A neutral Ti-on-Al antisite (next to 8 Al and 4 Ti) in Ti$_{4}$Al$_{5}$ in I4/mmm, #139 (27-atom host supercell) was studied in mBEEF, where its DOS within ~0.4 eV of E$_{F}$ equals 0.791 states/eV per atom.

Within r²SCAN, Ti2VRu3 in P4/mmm is found to have a ħω_p (intraband, unscreened) of 3.44 eV, a lowest plasmon energy ħω_pl of 10.92 eV, a solar absorptance α$_{s}$ (opaque) of 40 %, a luminous transmittance of a 10 nm thick film of 8 % and a mean interband ε″ (800–2500 nm) of 37.

Within r²SCAN, GSO (gadolinium oxyorthosilicate) (remark: without LO-TO splitting) is found to have a top zone-centre optical mode of 1028 1/cm.

Within r2SCAN with HSE06 band edges, Al on Si's site in Ag4CdSi2S7 in Cc (site 4a at 0.35 0.33 0.79, in the growth that favours it most) is found to have a formation energy in the +1 charge state with the Fermi level at the valence band maximum of 1.45 eV, a formation energy in the 0 charge state with the Fermi level at the valence band maximum of 0.97 eV and a formation energy in the -1 charge state with the Fermi level at the valence band maximum of 1.15 eV.